{"compound": "C13H17FO3S", "space_group": "No. 4", "method": "r2SCAN+rVV10", "hull distance [meV atom⁻¹]": 165, "E_coh per atom [eV/atom]": 4.66, "crystallographic density Dx [g/cc]": 1.44}
{"compound": "FrNaCdSe2", "space_group": "No. 119", "method": "r2SCAN+rVV10", "hull distance [meV atom⁻¹]": 0.0, "crystallographic density Dx [g/cc]": 5.58, "formation energy with SOC [eV/atom]": -1.140}